{"formula": "hexagonal Nb₆CN₅", "sg": "P-6m2, no. 187", "xc": "r2SCAN", "density of states N(E) averaged over approximately E_F ± 0.4 eV [states/eV per atom]": 0.285}
{"formula": "orthorhombic CaCu₂O₃", "sg": "Pmmn, no. 59", "xc": "OFR2", "density of states N(E) averaged over approximately E_F ± 0.4 eV [states/eV per atom]": 0.279}